Computed values

Q: What does r2SCAN+rVV10 with HSE06 band edges give for the BiOBr/SnS2 vdW heterojunction (remark: this method failed a lab check: barrier for holes)?
A: The VBO (SnS2 − BiOBr) is 0.569 eV.

Q: What does r2SCAN+rVV10 with HSE06 band edges give for the BN/GaS vdW heterojunction (remark: this method failed a lab check: barrier for holes)?
A: The VBO (GaS − BN) is -0.0985 eV.